Computed values

Crystal	Space group	Method	Remark	Total magnetic moment [μB per formula unit]
Sr2CdF6	I4/mmm	r²SCAN+rVV10	-	0.00
WMn	R-3m	SCAN	not the ground state; doubtful	2.06
LaCo2Al9	P6/mmm	PBEsol	-	0.00
rhombohedral GeSe	R3m	optB86b-vdW	-	0.00